DFT results

r²SCAN+rVV10 gives PrRhIn4(0 1 1) surface (Pmma) a surface energy of 1.16 J/m2.